Q: What does r2SCAN give for cubic ordered Ti₀.₀₆₂₅Zr₀.₉₃₇₅ in Pm3̄m, No. 221?
A: The mean atomic volume is 22.7 Å^3/atom.

Q: What does r2SCAN+U give for CsK2Mn3(P2O7)2Cl in P2/c?
A: The C44 is 21.6 GPa, the C55 is 25.1 GPa, the C66 is 26.4 GPa, the C15 is 1.8 GPa, the C25 is -4.1 GPa and the C35 is -3.3 GPa.